* CsBaSb (P63/mmc): r2SCAN+rVV10 field gradient Vzz (Cs) 9.78 ×10²¹ V/m², field gradient's asymmetry (Cs) 0.00, quadrupole coupling size (Cs) 0.811 MHz, highest NQR line (Cs) 0.174 MHz, field gradient Vzz (Ba) -5.01 ×10²¹ V/m², field gradient's asymmetry (Ba) 0.00
* MnFeB (Cmcm): r2SCAN meta-GGA field gradient Vzz (B) -0.01 ×10²¹ V/m²
* CsAuTe (Pmma): r2SCAN+rVV10 field gradient Vzz (Cs) 5.16 ×10²¹ V/m², field gradient's asymmetry (Cs) 0.96, quadrupole coupling size (Cs) 0.428 MHz, highest NQR line (Cs) 0.082 MHz, field gradient Vzz (Te) -35.9 ×10²¹ V/m², field gradient's asymmetry (Te) 0.48
* NpO2Cl2 (Pnma): r2SCAN+U field gradient Vzz (Cl) -9.55 ×10²¹ V/m², field gradient's asymmetry (Cl) 0.49, quadrupole coupling size (Cl) 18.9 MHz, highest NQR line (Cl) 9.80 MHz
* La2Ag6In (P-3m1): r2SCAN meta-GGA field gradient Vzz (In) 6.14 ×10²¹ V/m², field gradient's asymmetry (In) 0.00, quadrupole coupling size (In) 115 MHz, highest NQR line (In) 19.1 MHz
* Sc2HfGaC (P4/mmm): r2SCAN meta-GGA field gradient Vzz (C) -0.40 ×10²¹ V/m², field gradient's asymmetry (C) 0.00
* CaNi5P2 (Immm): r2SCAN meta-GGA field gradient Vzz (Ca) 0.76 ×10²¹ V/m², field gradient's asymmetry (Ca) 0.46, quadrupole coupling size (Ca) 0.751 MHz, highest NQR line (Ca) 0.157 MHz, field gradient Vzz (P) 2.76 ×10²¹ V/m², field gradient's asymmetry (P) 0.42
* La3PSe2 (Immm): r2SCAN+rVV10 field gradient Vzz (P) 1.25 ×10²¹ V/m², field gradient's asymmetry (P) 0.40, field gradient Vzz (Se) -1.55 ×10²¹ V/m², field gradient's asymmetry (Se) 0.01
* Ag5Zn4In (P4/mmm): r2SCAN meta-GGA field gradient Vzz (In) -1.74 ×10²¹ V/m², field gradient's asymmetry (In) 0.00, quadrupole coupling size (In) 32.5 MHz, highest NQR line (In) 5.41 MHz
* KBaBiO4 (I4mm): r2SCAN meta-GGA field gradient Vzz (K) -0.37 ×10²¹ V/m², field gradient's asymmetry (K) 0.00, quadrupole coupling size (K) 0.541 MHz, highest NQR line (K) 0.271 MHz, field gradient Vzz (Ba) -6.50 ×10²¹ V/m², field gradient's asymmetry (Ba) 0.00
* LaRhPt4 (Cmmm): r2SCAN meta-GGA field gradient Vzz (La) 13.8 ×10²¹ V/m², field gradient's asymmetry (La) 0.12, quadrupole coupling size (La) 68.9 MHz, highest NQR line (La) 14.7 MHz
* K2SnCl6 (P2_1/c): r2SCAN+rVV10 field gradient Vzz (K) 0.68 ×10²¹ V/m², field gradient's asymmetry (K) 0.55, quadrupole coupling size (K) 0.999 MHz, highest NQR line (K) 0.524 MHz, field gradient Vzz (Sn) -0.39 ×10²¹ V/m², field gradient's asymmetry (Sn) 0.45